| compound | space group | system | theory | share of the heat-carrying phonons' scattering that is by four-phonon collisions at 300 K by the Boltzmann equation in r2SCAN+U [%] | free path beyond which half of the heat is carried at 300 K by the Boltzmann equation in r2SCAN+U [nm] |
|---|---|---|---|---|---|
| tetragonal TiNiTeO6 | P42nm, #102 | temperature: 300 | r2SCAN+U | 2.8 | 82.0 |